DFT results

A vacancy on the silver sublattice in AgMg2AlTe4 in #121 was studied in r2SCAN+rVV10 with HSE06 band edges (remark: further charges may be stable), where its emission width at 300 K (electron capture at charge 0) equals 0.35 eV.
Within r2SCAN with HSE06 band edges, a manganese dopant on a tellurium site in tellurium dioxide in #43 is found to have an emission width at 300 K (hole capture at charge -2) of 0.67 eV.
Within r2SCAN+rVV10 with HSE06 band edges, an antimony dopant on a tellurium site in B3 magnesium telluride is found to have an emission width at 300 K (electron capture at charge 0) of 0.37 eV.
Within r2SCAN with HSE06 band edges, a nitrogen dopant on an oxygen site in calcium oxalate in #53 (Wyckoff position 8i (0.18, 0.05, 0.39)) is found to have an emission width at 300 K (hole capture at charge -1) of 0.75 eV.
The sulfur self-interstitial in CaSc2S4 in #62 was studied in r2SCAN with HSE06 band edges (remark: further charges may be stable), where its emission width at 300 K (hole capture at charge -2) equals 0.57 eV.
Within r2SCAN with HSE06 band edges, a nitrogen dopant on an oxygen site in Y4Hf3O12 in #2 (Wyckoff position 2i (0.48, 0.12, 0.41)) is found to have an emission width at 300 K (electron capture at charge 0) of 0.68 eV.
A vacancy on the oxygen sublattice in triclinic CaSi2O5 (Wyckoff position 2i (0.07, 0.2, 0.39)) was studied in r2SCAN with HSE06 band edges, where its emission width at 300 K (hole capture at charge -1) equals 0.88 eV.
Within r2SCAN+rVV10 with HSE06 band edges, In vacancy in InAl2As3 in Cc (remark: further charges may be stable) is found to have an emission width at 300 K (hole capture at charge 0) of 0.30 eV.
The molybdenum self-interstitial in α-molybdenum trioxide was studied in r2SCAN+rVV10 with HSE06 band edges (remark: further charges may be stable), where its emission width at 300 K (electron capture at charge +5) equals 0.25 eV.
A lithium dopant on a calcium site in spurrite (Ca5Si2O8(CO3)) (4e (0.33, 0.01, 0.13)) was studied in r2SCAN with HSE06 band edges (remark: further charges may be stable), where its emission width at 300 K (electron capture at charge 0) equals 0.78 eV.
Within r2SCAN with HSE06 band edges, a vacancy on the niobium sublattice in indium niobate in #12 is found to have an emission width at 300 K (hole capture at charge -2) of 0.72 eV.
Within DD-RSH-CAM, Mg on Y's site in YSc3O6 in Ia-3 is found to have an emission width at 300 K (electron capture at charge 0) of 0.79 eV.
F on Br's site in Ta3SBr7 in Cm (site 4b at 0.18 0.25 0.27) was studied in r2SCAN+rVV10 with HSE06 band edges, where its emission width at 300 K (electron capture at charge +1) equals 0.28 eV.
Within r2SCAN with HSE06 band edges, a vacancy on the fluorine sublattice in Ba3AlF9 in #62 (4c lattice site at (0.36, 0.25, 0.65) in reduced coordinates) is found to have an emission width at 300 K (hole capture at charge 0) of 0.64 eV.
Mg on Ga's site in In2GaF5 in C2/c was studied in r2SCAN+rVV10 with HSE06 band edges (remark: further charges may be stable), where its emission width at 300 K (electron capture at charge 0) equals 0.61 eV.
An oxygen dopant on a fluorine site in cotunnite-type calcium fluoride (4c lattice site at (0.48, 0.25, 0.84) in reduced coordinates) was studied in r2SCAN with HSE06 band edges, where its emission width at 300 K (electron capture at charge 0) equals 0.84 eV.
N on O's site in Pr4Ga2O9 in P21/c (site 4e at 0.07 0.75 0.89) was studied in r2SCAN with HSE06 band edges, where its emission width at 300 K (electron capture at charge 0) equals 0.67 eV.
Gold in an interstitial position in disilicon dinitride oxide in #36 was studied in r2SCAN with HSE06 band edges, where its emission width at 300 K (hole capture at charge 0) equals 0.64 eV.
Within r2SCAN with HSE06 band edges, a vacancy on the germanium sublattice in ordered CdSn0.5Ge0.5P2 in #82 is found to have an emission width at 300 K (electron capture at charge +2) of 0.39 eV.
Ca vacancy in SrCa3Hf4O12 in Pm (site 1b at 0.5 0.5 0.41) was studied in r2SCAN with HSE06 band edges, where its emission width at 300 K (electron capture at charge -1) equals 0.69 eV.
Within r2SCAN+rVV10 with HSE06 band edges, the sulfur self-interstitial in HfSnS3 in #62 (remark: further charges may be stable) is found to have an emission width at 300 K (hole capture at charge -2) of 0.36 eV.
Within r2SCAN with HSE06 band edges, hydrogen in an interstitial position in Tb3WO6(BO3) in #173 is found to have an emission width at 300 K (hole capture at charge 0) of 0.68 eV.
F on O's site in Li2HfO3 in C2/c (site 8f at 0.23 0.42 0.51) was studied in r2SCAN with HSE06 band edges (remark: further charges may be stable), where its emission width at 300 K (hole capture at charge 0) equals 0.76 eV.
Within r2SCAN with HSE06 band edges, a zirconium dopant on a lutetium site in Lu2WO6 in #13 (4g site at (0.3, 0.32, 0.92)) (remark: further charges may be stable) is found to have an emission width at 300 K (hole capture at charge 0) of 0.63 eV.
An aluminum dopant on a germanium site in Na2Ga2GeO6 in #12 was studied in r2SCAN with HSE06 band edges (remark: further charges may be stable), where its emission width at 300 K (electron capture at charge 0) equals 0.75 eV.
Within r2SCAN with HSE06 band edges, a nitrogen dopant on an oxygen site in Sr2TiO3F2 in #129 (Wyckoff 4f, x = 0.75, y = 0.25, z = 0.29) (remark: further charges may be stable) is found to have an emission width at 300 K (electron capture at charge 0) of 0.72 eV.
Zn vacancy in MgZn7O8 in Cm (site 2a at 0.09 0 0.67) was studied in r2SCAN with HSE06 band edges, where its emission width at 300 K (electron capture at charge -1) equals 0.46 eV.
Within r2SCAN with HSE06 band edges, F on O's site in YCuW2O8 in P-1 (site 2i at 0.49 0.27 0.07) is found to have an emission width at 300 K (hole capture at charge 0) of 0.55 eV.
The oxygen self-interstitial in andalusite (Al2SiO5) was studied in r2SCAN with HSE06 band edges, where its emission width at 300 K (hole capture at charge -2) equals 0.82 eV.
Within r2SCAN with HSE06 band edges, a carbon dopant on an oxygen site in NaTa3O8 in #72 (Wyckoff position 16k (0.19, 0.36, 0.3)) (remark: further charges may be stable) is found to have an emission width at 300 K (hole capture at charge +2) of 0.73 eV.
A potassium dopant on a barium site in Ba2SrO3 in #71 was studied in r2SCAN with HSE06 band edges (remark: further charges may be stable), where its emission width at 300 K (electron capture at charge 0) equals 0.51 eV.
Within r2SCAN with HSE06 band edges, holmium on the tantalum site in holmium tantalate in #15 (remark: further charges may be stable) is found to have an emission width at 300 K (electron capture at charge -1) of 0.63 eV.